Simulation summary

K$_3$ScPu$_2$S$_6$ (space group C2/m) / r2SCAN+rVV10 / net magnetic moment μ 0.00 μ_B/atom
CoCr$_2$TiSe$_6$ (space group R3) / PBEsol / net magnetic moment μ 0.50 μ_B/atom
BaSr$_3$Ni (space group Pm$\bar{3}$m) / r2SCAN / net magnetic moment μ 0.07 μ_B/atom
Sr$_2$FeCrSe$_6$ (space group Fm$\bar{3}$m), 8 GPa / PBEsol / net magnetic moment μ 0.54 μ_B/atom
alpha-NaFeO2-type SrHfN2 (space group R-3m) / r2SCANh / net magnetic moment μ 0.00 μ_B/atom
Sr$_3$Ni$_2$Zn$_2$As$_4$ (space group P$\bar{3}$m1) / r2SCAN / net magnetic moment μ 0.05 μ_B/atom
MnGe$_4$S$_5$ (space group I4) / HISS (remark: not the ground state) / net magnetic moment μ 0.50 μ_B/atom
MnVN (space group P4/nmm) / r2SCAN / net magnetic moment μ 0.00 μ_B/atom
K$_4$Ce$_3$ScS$_8$ (space group R$\bar{3}$m) / r2SCAN+rVV10 / net magnetic moment μ 0.06 μ_B/atom
TiSn$_2$O$_6$ (space group P4$_2$/mnm) / r2SCANh / net magnetic moment μ 0.00 μ_B/atom
NbMnNi$_2$ (space group I4/mmm), in the unit cell of MoMnNi$_2$ / OFR2 / net magnetic moment μ 0.60 μ_B/atom
CoTa2Se6 (space group P-1) / r2SCAN+rVV10 / net magnetic moment μ 0.09 μ_B/atom